MgHgH3F (space group Amm2, no. 38) was studied in PET-MAD-S 1.6 (machine-learned potential), where its volume of the conventional unit cell equals 143.7 Å³ and its number of atoms in the cell equals 12.

Within r2SCAN meta-GGA, PbHf3O8 (space group P2) is found to have a cell volume V (12 atoms) of 151.1 Å³.

Within DFT-LDA, Mg2CdHg2Te5 (space group R3m, no. 160) is found to have a cell volume V (hexagonal axes) of 992.0 Å³, a number of atoms in the cell of 30 and a volume per atom of 33.07 Å³.

Within DFT-LDA, Ga2SiTe (space group I-42d, no. 122) is found to have a volume of the unit cell (Z = 4) of 397.7 Å³ and a volume per atom of 24.85 Å³.

Within r2SCAN+D3(BJ)-ATM, CuAu-ordered InGaP2 is found to have a unit-cell volume of 90.61 Å³ and a number of atoms in the cell of 4.

La6CmO12 (space group R-3, no. 148) was studied in r2SCAN meta-GGA, where its unit-cell volume (hexagonal axes, 57 atoms) equals 946.2 Å³.

Within r2SCAN+U, RbPuSn2Br8 (space group P-1, no. 2) is found to have a conventional cell volume of 463.2 Å³, a number of formula units Z of 1 and a volume per atom of 38.60 Å³.

Li2HgSiS2Se2 (space group C2, no. 5) was studied in r2SCAN meta-GGA, where its cell volume equals 361.2 Å³ and its number of atoms in the cell equals 16.

Sc2SnSe4 (space group C2/m, no. 12) was studied in DFT (PBEsol), where its unit-cell volume (14 atoms) equals 359.3 Å³ and its volume per atom equals 25.66 Å³.

CuZn7Ta16O48 (space group C2/m) was studied in r2SCANh, where its unit cell volume (144 atoms) equals 1640 Å³.

Ba5P4 (space group Cmce) was studied in DFT (PBEsol), where its volume of the unit cell (36 atoms) equals 1126 Å³.

V3SiC (space group Cmcm, no. 63) was studied in r2SCAN meta-GGA, where its unit cell volume equals 229.1 Å³ and its number of atoms in the cell equals 20.

Within r2SCAN meta-GGA, LiRaYS3 (space group Cmcm) is found to have a cell volume V (Z = 4) of 589.9 Å³ and a volume per atom of 24.58 Å³.

Within r2SCAN meta-GGA, Ti10Mn8FeCo (space group I4/mmm, no. 139) (remark: doubtful: the cells may be in different spin or electronic states, so their differences needn't come from the stated change) is found to have a volume of the conventional unit cell of 517.0 Å³ and a number of formula units Z of 2.

Mg2In3GaO8 (space group R-3m, no. 166) was studied in PET-OMAD-S (machine-learned potential), where its unit cell volume (hexagonal axes) equals 514.3 Å³ and its number of atoms in the cell equals 42.

Within PBEsol+D3(BJ), Cu3Ge (space group Pm-3m, no. 221) is found to have a unit cell volume of 47.05 Å³, a number of formula units Z of 1 and a volume per atom of 11.76 Å³.

Within MACE-MPA-0 (machine-learned potential), NiAs-type NbS (space group P63/mmc) is found to have a cell volume V (4 atoms) of 62.92 Å³.

Bi2GaInO6 (space group P-6m2) was studied in DFT (PBEsol), where its cell volume equals 143.5 Å³ and its number of formula units Z equals 1.

Within DFT (PBEsol), rock-salt TiN (space group Fm-3m) is found to have a conventional cell volume (8 atoms) of 75.05 Å³.

Within DFT (PBEsol), AgHgPS4 (space group I-4, no. 82) is found to have a unit cell volume (14 atoms) of 329.4 Å³.

Co3NiSi8 (space group I4/mmm, no. 139) was studied in SCAN, where its unit cell volume equals 299.3 Å³ and its number of formula units Z equals 2.

Lu2O2Te (space group P-3m1, no. 164) was studied in r2SCAN+D4, where its cell volume V (5 atoms) equals 88.46 Å³.

Within r2SCAN meta-GGA, Zn2HfO4 (space group P4122, no. 91) is found to have a unit-cell volume (28 atoms) of 327.9 Å³.

Sc3NiZn2 (space group P2/m) was studied in MACE-MPA-0 (machine-learned potential), where its cell volume equals 106.1 Å³ and its number of atoms in the cell equals 6.

Within revPBE, LiEuPSe4 (space group Ama2, no. 40) is found to have a conventional cell volume of 836.4 Å³ and a number of formula units Z of 4.

Within DFT (PBEsol), MgCaS2 (space group R-3m, no. 166) is found to have a unit cell volume (hexagonal axes) of 237.4 Å³ and a number of formula units Z of 3.

MoFeB2 (space group Pnma, no. 62) was studied in DFT (PBEsol), where its volume of the conventional unit cell equals 144.9 Å³ and its number of atoms in the cell equals 16.

NaBeP (space group P4/nmm) was studied in DFT (PBEsol), where its volume of the conventional unit cell (Z = 2) equals 93.25 Å³.

Within r2SCAN meta-GGA, Li2BeF4 (space group P-3m1, no. 164) is found to have a conventional cell volume (Z = 2) of 127.8 Å³.

KCa9 (space group P4/mmm) was studied in r2SCAN meta-GGA, where its cell volume equals 454.7 Å³ and its number of atoms in the cell equals 10.

ZrGe2SiTe8 (space group C2/m, no. 12) was studied in DFT-LDA, where its unit cell volume (24 atoms) equals 674.6 Å³.

Within MACE-MPA-0 (machine-learned potential), HfNbGe2O8 (space group I-4m2, no. 119) is found to have a unit cell volume (Z = 2) of 280.8 Å³ and a volume per atom of 11.70 Å³.